When Sn2ZnSrO6 (space group R3, rhombohedral) is calculated with HSE, the cell volume (hexagonal axes, Z = 3) is 371.7 Å³.

When HfS2 (space group P63/mmc, hexagonal) is calculated with PBE+D3(BJ), the cell volume is 128.3 Å³ and the number of atoms in the cell is 6.

When BiLi2SbSe4 (space group P21/m, monoclinic) is calculated with r2SCAN+rVV10, the cell volume (Z = 2) is 413.1 Å³.

We ran GGA-PBEsol on Ni3CoCa2 (space group C2/m, monoclinic) and found that its cell volume is 176.0 Å³ and its number of formula units Z is 2.